Compound & Space group & System & Method & Remark & Result \\
\hline
In3Ga3NP4As & P1 & - & PET-OMAD-S (machine-learned potential) & - & longitudinal speed of sound in a polycrystal 5.034 km/s; transverse speed of sound in a polycrystal 2.761 km/s; elastic Debye temperature 331.0 K \\
Cs3Np3SnS8 & R-3m & - & r2SCAN+rVV10 & - & nearest neighbours (Sn–S) 2.72 Å; nearest neighbours (Np–S) 2.78 Å; nearest neighbours (Cs–S) 3.48 Å \\
Co$_{2}$CuSc$_{4}$Zn & R-3m & - & r2SCAN & - & site moments (Co) 1.40 μB; site moments (Cu) -0.04 μB; site moments (Zn) -0.05 μB \\
Ba$_{2}$CuF$_{14}$Mn$_{2}$Zn & C2/c & - & r2SCAN+U & - & computed band gap 1.58 eV \\
LaSnY$_{2}$ & Cmcm & - & r2SCAN & - & states at Fermi level with spin-orbit coupling 0.80 per eV per atom \\
Eu$_{2}$O$_{12}$S$_{3}$ & R-3c & - & r2SCAN & - & mean Bader basin volume (Eu) 15.8 Å³; mean Bader basin volume (S) 3.5 Å³; mean Bader basin volume (O) 17.9 Å³ \\
NbPt2 & Immm & - & r2SCAN & - & formation energy -0.78 eV per atom \\
Ta$_{2}$Te$_{3}$ & C2/m & at 600 K & r2SCAN+rVV10 & - & cubic forces at classical thermal displacements percent of harmonic 23; four phonon percent of heat carrying phonons scattering 6; tunnelling percent of conductivity 4 \\
InAlP2 & I-42d & Sn on In's site, in the growth that favours it most & r2SCAN with HSE06 band edges & further charges may be stable & formation energy with Fermi level at valence band top (charge +1) -1.02 eV; formation energy with Fermi level at valence band top (charge -1) 3.34 eV \\
Ba$_{2}$Cu$_{3}$NaS$_{5}$ & C2/m & - & r2SCAN shifted to the HSE06 gap & - & refractive index at long wavelengths 2.35; electronic permittivity 5.51; refractive index at 589 nm 2.54; birefringence at long wavelengths 0.093; birefringence at 589 nm 0.126; onset of direct absorption at 1 per μm 2.14 eV \\
PPdSr$_{6}$ & C2/m & - & r2SCAN+rVV10 & - & plasma frequency 1.67 eV; rms Fermi velocity 2.76 ×10⁵ m/s; resistivity times mean free path 52.5 ×10⁻¹⁶ Ω m²; lowest plasma frequency 1.38 eV; highest plasma frequency 1.99 eV; resistivity times mean free path along best axis 40.1 ×10⁻¹⁶ Ω m² \\
Mg5CdS6 & C2/m & N on S's site, site 8j at 0.24 0.17 0.25 & HSE06 & - & transition level above valence band (+1/-1) 0.44 eV; transition level below conduction band (+1/-1) 2.62 eV \\
C$_{12}$H$_{10}$N$_{2}$Te$_{2}$ & P1 & at 4.5 GPa & rVV10 & doubtful: the cell isn't fully relaxed & lowest optical phonon at the zone centre (negative if imaginary) 57.64 cm⁻¹ \\
GdNi2P2 & I4/mmm & - & PBEsol & - & lattice constant a 3.849 Å; lattice constant c 9.321 Å; density 8.095 g/cm³; mean distance to the nearest neighbour 2.395 Å; shortest distance from Ni to its first shell of neighbours 2.254 Å; longest distance from Ni to its first shell of neighbours 2.254 Å \\
PaNH2 & Pmmn & - & r2SCAN shifted to the HSE06 gap & - & computed onset above band gap 0.22 eV; onset of direct absorption at 10 per μm 1.66 eV; direct absorption at 589 nm 14 per μm; efficiency of an ideal solar cell 0.5 μm thick by direct absorption 24.0 % \\
CuPtSb$_{4}$ & P2$_{1}$/c & - & r2SCAN & - & electrons per atom (filled shells, Pt 5d) 9.0; band centre from the Fermi level (filled shells, Pt 5d) -4.05 eV; electrons per atom (filled shells, Cu 3d) 9.7; band centre from the Fermi level (filled shells, Cu 3d) -3.74 eV; electrons per atom (filled shells, Sb 5s) 1.8; band centre from the Fermi level (filled shells, Sb 5s) -9.37 eV \\